Computed values

crystal & space group & method & result \\
\hline
V2RuPt & I4/mmm & r2SCAN & unit-cell volume (Z = 2) 110.8 Å³ \\
SnPbSeTe & Pmn2_1 & rev-vdW-DF2 & unit-cell volume 247.6 Å³; number of formula units Z 2 \\
In4P3N & P-43m & PET-OMAD-S (machine-learned potential) & unit-cell volume (Z = 1) 180.8 Å³ \\
Cs2RuIr3SiAs3 & P1 & r2SCAN & unit-cell volume 243.1 Å³; number of formula units Z 1 \\